First-principles data

LuHfGe4 (Pm) was studied in PET-OMAD-S (machine-learned potential), where its G_VRH equals 58.75 GPa, its polycrystalline Young's modulus (Hill) equals 146.3 GPa, its Hill-averaged Poisson ratio equals 0.245, its polycrystalline longitudinal elastic wave velocity vl equals 4.234 km/s, its aggregate shear-wave velocity VS equals 2.461 km/s and its Debye temperature (elastic) equals 308.1 K.